DFT results

formula	space group	theory	remark	result
ZnGeP2	R3m	GGA-PBEsol	-	unit cell volume (hexagonal axes) 239.2 Å³; number of atoms in the cell 12
AlBP2	P3m1	GGA-PBE	-	conventional cell volume (4 atoms) 64.49 Å³
CaMgCoSnS4	I-4m2	r²SCAN	-	conventional cell volume 314.2 Å³; number of atoms in the cell 16
Bi2SnO6 (bismuth tin oxide)	P312	r²SCAN	-	cell volume (9 atoms) 129.2 Å³
ZrPtSi (zirconium platinum silicide)	P4_2/mmc	GGA-PBEsol	-	unit cell volume (6 atoms) 114.4 Å³
BaAs2	P21/m	MACE-MPA-0 (machine-learned potential)	doubtful: it relaxed to a cell whose proportions differ from the given one's by over 8%	unit cell volume (Z = 2) 180.3 Å³; volume per atom 30.05 Å³
MgZnSiO4	Cm	r²SCAN	-	cell volume V (Z = 4) 311.3 Å³
Pd2AuCu	P4/mmm	r²SCAN	-	cell volume V (4 atoms) 59.20 Å³
LiSrAl3P4	P-43m	PBE+D3	-	cell volume V 201.9 Å³; number of formula units Z 1
CaLaH5	P4/mmm	r2SCANh	-	volume of the conventional unit cell (7 atoms) 86.03 Å³
CsLuS2O8	P-3m1	HSE	-	cell volume 220.9 Å³; number of formula units Z 1; volume per atom 18.41 Å³
SiC	Cmmm	r2SCAN+D3(BJ)	-	volume of the unit cell (Z = 4) 114.6 Å³
Cs2HgO2 (cesium mercury oxide)	I4/mmm	PET-OMAD-S (machine-learned potential)	-	volume of the conventional unit cell (Z = 2) 274.2 Å³
In3Se3S	R-3m	r²SCAN	-	unit cell volume (hexagonal axes, Z = 6) 1124 Å³
GeSi2O6	C2	GGA-PBE	-	cell volume V 245.9 Å³; number of atoms in the cell 18; volume per atom 13.66 Å³
ordered Sr0.25Ca0.75S	Cmmm	GGA-PBEsol	-	cell volume V (16 atoms) 374.6 Å³; volume per atom 23.41 Å³